Calculated properties

SrPdGa (space group P-6m2)
functional: BLYP
conventional cell volume (Z = 1): 79.46 Å³